DFT results

Calculations on Cu₃MnO₆ (Cmmm) with r2SCAN+U yield an elastic stiffness constant C44 of 31.0 GPa, an elastic stiffness constant C55 of 54.4 GPa and an elastic stiffness constant C66 of 76.8 GPa.
Calculations on PrRu2P2 (I4/mmm) with r2SCAN yield an elastic stiffness constant C11 of 311 GPa, an elastic stiffness constant C12 of 120 GPa, an elastic stiffness constant C13 of 77.8 GPa, an elastic stiffness constant C33 of 106 GPa, an elastic stiffness constant C44 of 53.5 GPa and an elastic stiffness constant C66 of 150 GPa.